Simulation summary

Se$_3$Th (P2$_1$/m, no. 11) | r²SCAN+rVV10 | electron mass (along a): 0.17 m_e | electron mass (normal to the ab plane): 3.8 m_e | electron mass (along b): 6.5 m_e
Co6Pt12Cu (R-3) | DFT (r2SCAN) | field gradient Vzz (Co): 4.74 ×10²¹ V/m² | quadrupole coupling size (Co): 48.2 MHz | highest NQR line (Co): 10.2 MHz | field gradient Vzz (Cu): -0.73 ×10²¹ V/m² | field gradient's asymmetry (Cu): 0.00